{"compound": "amorphous La2O3", "system": "Ti on La's site, mean over sites", "method": "hybrid DFT (HSE06)", "remark": "this method missed its lab check; a learned potential made the glass", "vertical level above valence band (charge 0 to +1) [eV]": 1.96, "vertical level below conduction band (charge 0 to +1) [eV]": 2.78, "vertical level above valence band (charge -1 to 0) [eV]": 3.14, "vertical level below conduction band (charge -1 to 0) [eV]": 1.64}
{"compound": "amorphous Ti33.33O66.67", "system": "Tl_Ti defect, mean over sites", "method": "hybrid DFT (HSE06)", "remark": "this method missed its lab check; a learned potential made the glass", "vertical level above valence band (charge -3 to -2) [eV]": 1.21, "vertical level below conduction band (charge -3 to -2) [eV]": 3.04}
{"compound": "amorphous Y40O60", "system": "Ag_i defect, mean over sites", "method": "hybrid DFT (HSE06)", "remark": "this method missed its lab check; a learned potential made the glass", "vertical level above valence band (charge 0 to -1) [eV]": 4.52, "vertical level below conduction band (charge 0 to -1) [eV]": 0.63, "vertical level above valence band (charge -1 to 0) [eV]": 2.49, "vertical level below conduction band (charge -1 to 0) [eV]": 2.67}
{"compound": "amorphous Sn33.33O66.67", "system": "electrons trapped by the film itself, mean over sites", "method": "hybrid DFT (HSE06)", "remark": "this method missed its lab check; a learned potential made the glass; only 1 of 6 sites gave a value", "vertical level above valence band (charge -2 to -1) [eV]": 1.86, "vertical level below conduction band (charge -2 to -1) [eV]": 0.44}